Computed values

1. Cd3ZnTe2Se2 (C2): DFT (r2SCAN) volume of the unit cell 481.9 Å³, number of atoms in the cell 16
2. ScWV4 (F-43m): optB88-vdW conventional cell volume 361.7 Å³, number of formula units Z 4
3. ScPb2BiO6 (P21/c): hybrid DFT (HSE06) volume of the unit cell 278.9 Å³, number of atoms in the cell 20
4. In3AlN4 (Pc): PET-OMat-S (machine-learned potential) cell volume V (16 atoms) 232.5 Å³, volume per atom 14.53 Å³
5. Pb2Th5O12 (I4/mmm): rev-vdW-DF2 unit-cell volume (Z = 2) 603.4 Å³
6. Ge2SiN4 (Fd-3m): DFT (PBEsol) unit-cell volume 528.9 Å³, number of atoms in the cell 56
7. LiAgGeS3 (P21): PET-MAD-S 1.6 (machine-learned potential) unit cell volume (Z = 2) 256.7 Å³
8. La2PbN (P4/nmm): DFT (LDA) volume of the unit cell (8 atoms) 208.3 Å³